Q: What does r2SCAN+rVV10 give for K₂ScHBr₆ (space group P-1)?
A: The cell volume is 301.9 Å³ and the number of formula units Z is 1.

Q: What does GGA-PBEsol give for PbSi4CGe4 (space group R3m)?
A: The unit cell volume (hexagonal axes) is 629.2 Å³ and the number of formula units Z is 3.

Task: estimate the PBE+D3(BJ) result for Mo₃Se₂S₄ (space group P1).
Answer: unit cell volume (9 atoms) 162.7 Å³

Q: What does r²SCAN give for ZrAgZn (space group P-62m)?
A: The cell volume (Z = 3) is 164.3 Å³.

Task: estimate the r²SCAN result for AgCuZn₂Au₂Si₂Te₈ (space group P-4).
Answer: unit cell volume 458.4 Å³ and number of formula units Z 1

Task: estimate the r2SCAN+D3(BJ) result for Ga₃Al₄As₇ (space group R3m).
Answer: volume of the conventional unit cell (hexagonal axes) 945.6 Å³, number of formula units Z 3 and volume per atom 22.51 Å³

Q: What does OFR2 give for Al3BN3Sb (space group Amm2)?
A: The cell volume (Z = 2) is 209.5 Å³ and the volume per atom is 13.10 Å³.

Q: What does PBE+D4 give for AlB₃As₄ (space group Pmm2)?
A: The cell volume V (Z = 1) is 153.6 Å³.